DFT results

According to r2SCAN, a neutral O monovacancy in cupric molybdate-III (P-1) (O-rich) has a formation energy E_f of 2.56 eV.